Computed values

[r²SCAN] CdPb₄Se₃Te₂ (C2/m): unit cell volume (20 atoms) = 601.6 Å³
[r²SCAN] BaP₂Pt₂ (P4/nmm): conventional cell volume (Z = 2) = 206.7 Å³
[LDA] HfSe₂ (hafnium diselenide) (P6₃/mmc): volume of the conventional unit cell = 139.3 Å³, number of atoms in the cell = 6
[r²SCAN] chalcopyrite-type zinc tin phosphide: unit cell volume (Z = 4) = 361.0 Å³
[GGA-PBEsol] ZrIrRhIn (I-4m2): unit cell volume = 133.4 Å³, number of atoms in the cell = 8
[PET-OMAD-S (machine-learned potential)] TiAu2In (Fm-3m): unit cell volume = 282.0 Å³, number of formula units Z = 4, volume per atom = 17.62 Å³
[r²SCAN+rVV10] MnSe₆Ta₂ (C2/m): conventional cell volume (Z = 2) = 397.4 Å³, volume per atom = 22.08 Å³
[PET-MAD-S 1.6 (machine-learned potential)] CdPb₅Se₆ (C2/m): unit-cell volume (24 atoms) = 683.2 Å³
[PET-OMat-S (machine-learned potential)] Sc₂Se₃ (scandium(III) selenide) (Immm): cell volume (Z = 2) = 247.7 Å³
[r²SCAN] Pt₂Sn₃ (P6₃/mmc): unit cell volume = 216.0 Å³, number of atoms in the cell = 10
[GGA-PBEsol] NiPdSn (P6̄2m): unit cell volume = 137.2 Å³, number of atoms in the cell = 9
[GGA-PBEsol] Mg₅O₂Te₃ (I4̄m2): unit cell volume = 447.3 Å³, number of formula units Z = 2
[GGA-PBEsol] NaMgSb (P4/nmm): volume of the unit cell = 162.0 Å³, number of atoms in the cell = 6
[r²SCAN] AuLa₂Pt₂ (P4/mbm): unit cell volume (10 atoms) = 239.4 Å³, volume per atom = 23.94 Å³
[GGA-PBE] B₄C₄MgZn (P2/m): unit cell volume (10 atoms) = 93.83 Å³
[r²SCAN] MgRhSi (Pnma): cell volume V (Z = 4) = 183.7 Å³
[HSE] SnO (tin monoxide) (P2₁/c): volume of the unit cell (Z = 4) = 168.2 Å³, volume per atom = 21.02 Å³
[r²SCAN] HfAu2Zn (Fm-3m): unit cell volume (16 atoms) = 279.4 Å³
[r²SCAN] HfTiO4 (P-1): conventional cell volume = 130.2 Å³, number of atoms in the cell = 12
[MACE-MPA-0 (machine-learned potential)] C₂SeTeZr₄ (P6̄m2): unit-cell volume (8 atoms) = 139.0 Å³, volume per atom = 17.37 Å³
[r²SCAN+rVV10] Cs₃Cu₃S₈Ta₂ (C2): cell volume V = 862.7 Å³, number of atoms in the cell = 32, volume per atom = 26.96 Å³
[r²SCAN+rVV10] Cs2AgLaBr6 (Fm-3m): unit-cell volume = 1484 Å³, number of formula units Z = 4, volume per atom = 37.10 Å³
[MACE-MPA-0 (machine-learned potential)] LaO₆Sc₂Y (I4̄2m): unit cell volume = 260.5 Å³, number of atoms in the cell = 20
[GGA-PBEsol] BGaP₂ (P4̄m2): unit cell volume (Z = 1) = 61.80 Å³
[r²SCAN+rVV10] AgC₂InO₆ (R3̄): conventional cell volume (hexagonal axes, 30 atoms) = 346.2 Å³
[r²SCAN] As₃Ca₃Rh₂ (Cmcm): cell volume V = 653.8 Å³, number of atoms in the cell = 32
[r²SCAN] Au₂CaSi₂ (I4/mmm): unit cell volume = 188.7 Å³, number of atoms in the cell = 10
[mBEEF] CaMgP₂Sr (Cmc2₁): volume of the conventional unit cell (Z = 4) = 504.5 Å³, volume per atom = 25.22 Å³
[r²SCAN] CuNbSb₃Ta (I2₁2₁2₁): cell volume V = 474.6 Å³, number of formula units Z = 4
[r²SCAN] Sc4In3Si (Pmm2): unit cell volume (8 atoms) = 181.6 Å³
[r²SCAN+rVV10] Ca2NiIrN2 (I4/mmm): volume of the conventional unit cell = 185.5 Å³, number of formula units Z = 2
[r²SCAN] Sr2CuO2F2 (I4/mmm): conventional cell volume = 200.5 Å³, number of atoms in the cell = 14, volume per atom = 14.32 Å³